Simulation summary

orthorhombic Ca5 Ga6 O14 (Cmc21), n-type conduction
functional: HSE06 with spin–orbit coupling
thermoelectric power at 300 K and a carrier density of 1e+18 cm⁻³: -374 μV/K
thermoelectric power at 300 K and a carrier density of 1e+19 cm⁻³: -186 μV/K
thermoelectric power at 300 K and a carrier density of 1e+20 cm⁻³: -55 μV/K